Calculated properties

Ba₄CuAuO₄Cl₂ in C2/m, No. 12 was studied in SevenNet-0 (machine-learned potential), where its conventional cell volume equals 628.9 Å³ and its number of formula units Z equals 2. ClF₃ in P1, No. 1 was studied in r2SCAN+rVV10, where its conventional cell volume equals 61.52 Å³, its number of formula units Z equals 1 and its volume per atom equals 15.38 Å³. Within DFT-r2SCAN, LiAlF₄ in Cmc2₁, No. 36 is found to have a conventional cell volume of 260.2 Å³, a number of formula units Z of 4 and a volume per atom of 10.84 Å³. Hf2S in P63/mmc was studied in DFT (LDA), where its conventional cell volume (6 atoms) equals 110.5 Å³. Within DFT-r2SCAN, Pt₃AlSi₅ in Imm2, No. 44 is found to have a conventional cell volume (Z = 2) of 288.0 Å³. SrGa4O7 in C2/c was studied in r2SCAN+rVV10, where its conventional cell volume (Z = 4) equals 675.8 Å³. CdPd₇BrF₁₅ in R3, No. 146 was studied in r2SCAN0, where its conventional cell volume (hexagonal axes, 72 atoms) equals 951.1 Å³ and its volume per atom equals 13.21 Å³. La₂MgAg₃Zn₄ in P4̄m2, No. 115 was studied in DFT-r2SCAN, where its conventional cell volume (Z = 1) equals 213.3 Å³ and its volume per atom equals 21.33 Å³. Within r2SCAN+D3(BJ), Na2Ga2S3Se in R3m is found to have a conventional cell volume (hexagonal axes, 24 atoms) of 603.0 Å³. Within DFT-PBE, TaO2 in I41/a is found to have a conventional cell volume (48 atoms) of 570.2 Å³ and a volume per atom of 11.88 Å³. Within r2SCAN+rVV10, Y₄CuTe in Pnma, No. 62 is found to have a conventional cell volume of 633.8 Å³ and a number of formula units Z of 4. Within DFT-r2SCAN, Cd3Zn2SSe4 in R3m is found to have a conventional cell volume (hexagonal axes) of 769.1 Å³ and a number of formula units Z of 3. Within optB86b-vdW, geversite (PtSb₂) is found to have a conventional cell volume (Z = 4) of 276.8 Å³. La₂MgIn₉ in P3̄m1, No. 164 was studied in DFT-PBE, where its conventional cell volume equals 324.4 Å³ and its number of atoms in the cell equals 12. TlPbErCl6 in P-31c was studied in r2SCAN+rVV10, where its conventional cell volume equals 576.7 Å³, its number of formula units Z equals 2 and its volume per atom equals 32.04 Å³. Within DFT-HSE06, In₂BiTe in R3̄m, No. 166 is found to have a conventional cell volume (hexagonal axes) of 359.3 Å³ and a number of formula units Z of 3.